Computed values

At the DFT-r2SCAN level, MnPt5 (Cmmm) shows an interband contribution to ε2 at 3 eV of 14 and an interband contribution to ε2 at 5 eV of 5.2.
At the DFT-r2SCAN level, Rb2NiNp3O12 (R-3m) shows a minimum neptunium–oxygen bond distance d_min of 1.87 Å, a minimum nickel–oxygen bond distance d_min of 2.00 Å and a minimum rubidium–oxygen bond distance d_min of 3.25 Å.
According to HSE06+SOC, electrons in ZnInGaO4 (R3m) has a maximum S²σ/τ at 300 K of 2.1 ×10¹⁰ W/(m K² s), a maximum S²σ/τ at 600 K of 5.7 ×10¹⁰ W/(m K² s) and a maximum S²σ/τ at 900 K of 10 ×10¹⁰ W/(m K² s).
At the a model fitted to full electron-phonon transport (PBEsol, on bands fitted to HSE06's) level, SiS2 (P42/nmc) shows a peak directionally averaged thermoelectric power factor for holes, predicted by a model fit to full matrix elements of 15 μW/(cm K²).
At the PET-OMAD-S (machine-learned potential) level, magnesium molybdate (Cmcm) shows a lowest zone-center optical phonon frequency (negative if imaginary) of 101.0 1/cm, an orientation-averaged phonon thermal conductivity at 300 K of 7.666 W/(m K) and a mean κ_lat of the monoisotopic crystal at T = 300 K of 7.854 W/(m K).
At the r2SCAN+rVV10 level, Mo2TeSe2S (P3m1) shows a D(EF) with spin-orbit interaction of 0.07 per eV per atom.
At the r2SCAN+U and HSE06 level, Li2BaMnV2O8 (P-3) shows a clamped-ion dielectric permittivity ε(∞) of 3.69, an ε0 − ε∞ of 6.77, an index of refraction (n) of 1.92, a birefringence magnitude of 0.053, a below-bandgap Fresnel reflectance of 0.100 and an optical polarizability of 19.7 Å³ per formula unit.
According to WC, YAu2Ge2 (I4/mmm) has a formation energy from the elements of -0.52 eV per atom.